Simulation summary

| compound | symmetry | functional | remark | result |
|---|---|---|---|---|
| B3P2N | Cmcm | GFN1-xTB (tight binding) | - | volume of the unit cell (Z = 4) 314.8 Å³ |
| InGa2Al3As4Sb2 | Cm | PBEsol | - | volume of the unit cell 613.6 Å³; number of atoms in the cell 24 |
| ThCr2Si2-type LaIr2Si2 | - | LDA | - | volume of the unit cell (Z = 2) 169.3 Å³ |
| CaIrO3-type NaCoF3 | - | r²SCAN | - | volume of the unit cell (20 atoms) 226.0 Å³ |
| monoclinic Sn6C5 | #12 | PBE+D3 | - | volume of the unit cell (22 atoms) 346.9 Å³ |
| cubic CoCr2O4 (cobalt chromite) | #227 | PBEsol | doubtful: a missing or small moment may come from starting with too little spin, or none | volume of the unit cell (56 atoms) 512.9 Å³ |
| monoclinic MnCoSi2 | #4 | MACE-MPA-0 (machine-learned potential) | - | volume of the unit cell 88.96 Å³; number of atoms in the cell 8 |
| orthorhombic TaW3Ru2 | #65 | PET-OMat-S (machine-learned potential) | - | volume of the unit cell 189.2 Å³; number of atoms in the cell 12 |
| L12 ThRh3 | - | BLYP | - | volume of the unit cell 74.72 Å³; number of formula units Z 1; volume per atom 18.68 Å³ |
| ScF3 | P-3m1 | r²SCAN | - | volume of the unit cell 47.82 Å³; number of atoms in the cell 4; volume per atom 11.95 Å³ |
| tetragonal SrMo2SiGeC | #99 | HSE06 | - | volume of the unit cell (Z = 1) 99.99 Å³ |
| HfMoZrTiO8 | P2 | PBEsol | - | volume of the unit cell 155.7 Å³; number of atoms in the cell 12 |
| tetragonal CoVMoO6 | #113 | r²SCAN | - | volume of the unit cell 186.3 Å³; number of formula units Z 2 |
| tetragonal ZrZnGe2 | #129 | r²SCAN | - | volume of the unit cell (8 atoms) 137.7 Å³; volume per atom 17.21 Å³ |
| In2AlBAs4 | Amm2 | PBEsol | - | volume of the unit cell 363.5 Å³; number of formula units Z 2 |
| monoclinic TaTiSi3C5 | #8 | PET-OMAD-S (machine-learned potential) | - | volume of the unit cell 232.1 Å³; number of atoms in the cell 20 |
| In4PAs3 | Pmm2 | LDA | - | volume of the unit cell 212.3 Å³; number of atoms in the cell 8; volume per atom 26.54 Å³ |
| hexagonal BaAuO2 | #194 | PBEsol | - | volume of the unit cell 180.6 Å³; number of formula units Z 2; volume per atom 22.58 Å³ |
| Al2PSb | R3m | PBE+D3(BJ) | - | volume of the unit cell (hexagonal axes) 292.6 Å³; number of formula units Z 3 |
| Ca3NiMnO6 | R-3c | r²SCAN | not the ground state | volume of the unit cell (hexagonal axes, Z = 6) 757.6 Å³ |
| tetragonal NaBaAgHfS4 | #82 | PBEsol | - | volume of the unit cell (Z = 2) 397.6 Å³; volume per atom 24.85 Å³ |
| B2AsSb | R3m | LDA | - | volume of the unit cell (hexagonal axes, 24 atoms) 368.7 Å³ |
| monoclinic Cs2BeSiO4 | #5 | r²SCAN+rVV10 | - | volume of the unit cell 284.2 Å³; number of atoms in the cell 16 |
| SiSn | Imm2 | GFN1-xTB (tight binding) | - | volume of the unit cell 325.2 Å³; number of formula units Z 6 |
| cubic cobalt diselenide | - | PET-OMat-S (machine-learned potential) | - | volume of the unit cell (Z = 4) 201.3 Å³ |
| monoclinic BaBiO3 | C2/m | HSEsol | - | volume of the unit cell 319.8 Å³; number of formula units Z 4 |
| Cu2NiSn | Fm-3m | PBE+D3 | - | volume of the unit cell 214.6 Å³; number of formula units Z 4 |
| PtPdSi2 | Pmn21 | PBEsol | - | volume of the unit cell (Z = 2) 118.3 Å³ |
| Pt3PdNi4 | P4mm | PBEsol | - | volume of the unit cell (Z = 1) 102.2 Å³ |
| orthorhombic Sc2InN3 | #71 | PBE | - | volume of the unit cell (12 atoms) 144.6 Å³ |
| tetragonal Hf2Co | #140 | PBEsol | - | volume of the unit cell 208.0 Å³; number of atoms in the cell 12; volume per atom 17.33 Å³ |
| hexagonal HfNb2B6 | #191 | r²SCAN | - | volume of the unit cell 84.87 Å³; number of formula units Z 1 |